Q: What does DFT-r2SCAN give for the (10-11) surface of Bi2PSn4 (R-3m) (11.0 Å thick)?
A: The surface energy is 0.41 J/m².

Q: What does r2SCAN+rVV10 give for the (11-27) surface of O20Sb4Si4SrTl2 (P-31m)?
A: The surface energy is 1.26 J/m².

Task: estimate the DFT-r2SCAN result for the (10-11) surface of BPt2Sr (P6222).
Answer: surface energy 1.10 J/m²

Q: What does r2SCAN+rVV10 give for the (2-1-11) surface of Bi2O6Sr (P-31m)?
A: The surface energy is 0.97 J/m².

Q: What does DFT-r2SCAN give for the (21-30) surface of GaSiO3 (P-31m)?
A: The surface energy is 0.93 J/m².

Task: estimate the DFT-r2SCAN result for the (001) surface of AlCNb3 (Cmcm).
Answer: surface energy 2.50 J/m²

Q: What does DFT-r2SCAN give for the (100) surface of HfCuGe2 (P4/nmm) (ending in HfCuGe2 over HfCuGe2)?
A: The surface energy is 1.79 J/m².

Task: estimate the DFT-r2SCAN result for the (100) surface of Hf3K2O8 (C2/m).
Answer: surface energy 0.23 J/m²

Task: estimate the r2SCAN+rVV10 result for the (111) surface of BaO3 (Aea2) (remark: may be polar).
Answer: surface energy 0.87 J/m²

Q: What does DFT-r2SCAN give for the (210) surface of MgN4Re2 (Pbcn)?
A: The surface energy is 2.17 J/m².

Task: estimate the r2SCAN+SOC result for the (10-10) surface of Ga2LaPd2Sc (P-3m1) (11.5 Å thick).
Answer: surface energy 1.55 J/m²

Task: estimate the DFT-r2SCAN result for the (101) surface of CaMnO3 (Pnma) (remark: may be polar).
Answer: surface energy 1.44 J/m²

Task: estimate the DFT-r2SCAN result for the (010) surface of orthorhombic bismuth niobate.
Answer: surface energy 0.68 J/m²

Q: What does r2SCAN+rVV10 give for the (21-30) surface of strontium oxychloride (P63mc) (top layer Cl, then Cl (out of SrOCl), Cl, half a plane of Sr, Sr, 2 Cl, half a plane of Sr, SrO (out of SrOCl) and Cl)?
A: The surface energy is 0.40 J/m².

Task: estimate the DFT-r2SCAN result for the (001) surface of orthorhombic magnesium metasilicate perovskite (top layer 2 O, then O).
Answer: surface energy 1.20 J/m²

Task: estimate the DFT-r2SCAN result for the (100) surface of FeGe3La (I4mm) (top layer FeGe3La, then FeGe3La).
Answer: surface energy 0.96 J/m²

Task: estimate the DFT-r2SCAN result for the (100) surface of AsO2Tl (Cc).
Answer: surface energy 0.11 J/m²

Q: What does DFT-PBEsol give for the (10-10) surface of AuPdSb2 (P-3m1) (3.7 Å thick)?
A: The surface energy is 0.52 J/m².

Task: estimate the DFT-r2SCAN result for the (0001) surface of Lu2PtB3C3Bi (R3).
Answer: surface energy 1.37 J/m²

Q: What does DFT-r2SCAN give for the (10-13) surface of BaMgO6PdPt (P-31m) (remark: may be polar)?
A: The surface energy is 1.32 J/m².

Q: What does WC give for the (010) surface of Ag2CuZn3 (Cmmm) (6.3 Å thick) (remark: doubtful: it includes the strain energy of another functional's geometry)?
A: The surface energy is 1.57 J/m².

Q: What does DFT-r2SCAN give for the (111) surface of MgS4Yb2 thiospinel (top layer half a plane of Yb, then Mg)?
A: The surface energy is 0.76 J/m².

Task: estimate the DFT-r2SCAN result for the (120) surface of Co3Mn (Cmmm).
Answer: surface energy 2.45 J/m²

Q: What does r2SCAN+rVV10 give for the (110) surface of famatinite (Cu3S4Sb)?
A: The surface energy is 0.50 J/m².

Q: What does DFT (LDA) give for the (210) surface of Cu3La4Pd (Pm)?
A: The surface energy is 1.03 J/m².

Task: estimate the r2SCAN+rVV10 result for the (10-17) surface of AsBi3Te3 (R3m) (remark: may be polar).
Answer: surface energy 0.46 J/m²

Q: What does r2SCAN+rVV10 give for the (011) surface of Er2SeS2 (Immm)?
A: The surface energy is 0.58 J/m².

Task: estimate the DFT-PBEsol result for the (010) surface of Hf2Se3 (P21/m) (3.7 Å thick).
Answer: surface energy 0.71 J/m²

Q: What does PET-OMAD-S (machine-learned potential) give for the (110) surface of MoTa3 (Fm-3m) (6.9 Å thick)?
A: The surface energy is 2.68 J/m².

Task: estimate the MACE-MPA-0 (machine-learned potential) result for the (11-20) surface of HfPdNiAl (P-3m1) (10.4 Å film).
Answer: surface energy 1.66 J/m²

Q: What does DFT-r2SCAN give for the (100) surface of Cu2EuSn2 (C2/m) (top layer half a plane of Eu, then Sn)?
A: The surface energy is 0.95 J/m².

Q: What does DFT-r2SCAN give for the (010) surface of Ca2ScOsO6 (P21/c) (11.2 Å film) (remark: not the ground state)?
A: The surface energy is 1.58 J/m².